First-principles data

Compound & Symmetry & Functional & Result \\
\hline
SiGeO4 & #20 & PBEsol & average nearest-neighbor distance around Ge (CN = 4) 1.742 angstrom \\
Si6CSn3Ge2 & C2 & r2SCAN & average nearest-neighbor distance around Ge (CN = 4) 2.467 angstrom; average nearest-neighbor distance around Sn (CN = 4) 2.555 angstrom \\